Compound; Space group; Theory; Result
RbCdScCl6; P-31c; r2SCAN+rVV10; "principal EFG component Vzz at the Rb site -2.00 ×10²¹ V/m²; EFG asymmetry (Rb) 0.00; magnitude of the Rb quadrupole coupling constant 6.45 MHz; highest Rb NQR frequency 3.22 MHz; principal EFG component Vzz at the Cd site 0.70 ×10²¹ V/m²; EFG asymmetry (Cd) 0.00"
Al4 Sc1 Ta1; F-43m; r2SCAN; "principal EFG component Vzz at the Sc site 0.00 ×10²¹ V/m²; principal EFG component Vzz at the Ta site 0.00 ×10²¹ V/m²; principal EFG component Vzz at the Al site 0.29 ×10²¹ V/m²; EFG asymmetry (Al) 0.00; magnitude of the Al quadrupole coupling constant 1.02 MHz; highest Al NQR frequency 0.307 MHz"
Au4 Ca1 In1 Mg2; R-3m; r2SCAN; "principal EFG component Vzz at the Ca site -0.60 ×10²¹ V/m²; EFG asymmetry (Ca) 0.00; magnitude of the Ca quadrupole coupling constant 0.592 MHz; highest Ca NQR frequency 0.127 MHz; principal EFG component Vzz at the Mg site 1.66 ×10²¹ V/m²; EFG asymmetry (Mg) 0.00"
Sc3RhGa3Ge2; P-62m; r2SCAN; "principal EFG component Vzz at the Ga site -8.90 ×10²¹ V/m²; EFG asymmetry (Ga) 0.34; magnitude of the Ga quadrupole coupling constant 36.8 MHz; highest Ga NQR frequency 18.8 MHz; principal EFG component Vzz at the Ge site -8.37 ×10²¹ V/m²; EFG asymmetry (Ge) 0.00"
O8 P2 Sn1 Sr1; P-3; r2SCAN; "principal EFG component Vzz at the Sr site 3.33 ×10²¹ V/m²; EFG asymmetry (Sr) 0.00; magnitude of the Sr quadrupole coupling constant 24.6 MHz; highest Sr NQR frequency 4.10 MHz; principal EFG component Vzz at the Sn site -4.47 ×10²¹ V/m²; EFG asymmetry (Sn) 0.00"
Br1 N3 Nd6 S4; Pnma; r2SCAN; "principal EFG component Vzz at the Br site -4.17 ×10²¹ V/m²; EFG asymmetry (Br) 0.95; magnitude of the Br quadrupole coupling constant 31.1 MHz; highest Br NQR frequency 17.7 MHz"
Ba1 O6 Si2 Sn1; Cmcm; r2SCAN; "principal EFG component Vzz at the Si site -2.69 ×10²¹ V/m²; EFG asymmetry (Si) 0.89"
Cu3 P2 Sr1; C2/m; r2SCAN; "principal EFG component Vzz at the Sr site -1.57 ×10²¹ V/m²; EFG asymmetry (Sr) 0.47; magnitude of the Sr quadrupole coupling constant 11.6 MHz; highest Sr NQR frequency 1.90 MHz"
Al2 Te1 Y5; I4/mcm; r2SCAN; "principal EFG component Vzz at the Al site 1.22 ×10²¹ V/m²; EFG asymmetry (Al) 0.89; magnitude of the Al quadrupole coupling constant 4.33 MHz; highest Al NQR frequency 1.17 MHz; principal EFG component Vzz at the Te site 3.61 ×10²¹ V/m²; EFG asymmetry (Te) 0.00"
Cu3 Hf2 Ni1; P4mm; r2SCAN; "principal EFG component Vzz at the Ni site -1.36 ×10²¹ V/m²; EFG asymmetry (Ni) 0.00; magnitude of the Ni quadrupole coupling constant 5.34 MHz; highest Ni NQR frequency 2.67 MHz"
Ge3 Sr2 Zn6; P-62m; r2SCAN; "principal EFG component Vzz at the Sr site -0.24 ×10²¹ V/m²; EFG asymmetry (Sr) 0.00; magnitude of the Sr quadrupole coupling constant 1.80 MHz; highest Sr NQR frequency 0.300 MHz; principal EFG component Vzz at the Ge site -4.61 ×10²¹ V/m²; EFG asymmetry (Ge) 0.03"
caesium cadmium nitrite; R3; r2SCAN; "principal EFG component Vzz at the N site -10.7 ×10²¹ V/m²; EFG asymmetry (N) 0.31; magnitude of the N quadrupole coupling constant 5.31 MHz; highest N NQR frequency 4.39 MHz"